NbFe5Al4 (P4/mmm) | r²SCAN | plasma energy 2.13 eV | √⟨v_F²⟩ 2.51 ×10⁵ m/s | resistivity–mean free path product (ρλ) 29.7 ×10⁻¹⁶ Ω m² | minimum plasma energy ħω_p 1.67 eV | Drude plasma energy (maximum over directions) 2.33 eV | best-axis ρλ 25.9 ×10⁻¹⁶ Ω m²
Zn4SSe2Te (R3m) | PET-OMat-S (machine-learned potential) | heat of formation -0.64 eV/atom
Ti2Co3Al (P4/mmm) | PET-OMat-S (machine-learned potential) | single-crystal elastic constant C44 82.40 GPa | Poisson's ratio (Voigt–Reuss–Hill average) 0.293 | vL (polycrystal) 6.353 km s⁻¹ | polycrystalline transverse sound velocity 3.439 km s⁻¹ | θD from elastic constants 489.0 K
non-crystalline SiAsSe (atomic ratio Si:As:Se = 40:24:36) | r²SCAN with HSE06's shift (remark: a learned potential made the glass) | refractive index at a wavelength of 1550 nm 2.764